Task: estimate the r2SCAN+U, with Eu²⁺ and U = 5 eV result for SrEu(HF2)2F2 (P4mm, No. 99).
Answer: position of the lowest empty 4f level by r2SCAN+U 15.5 eV and position of the highest filled 4f level by r2SCAN+U 4.7 eV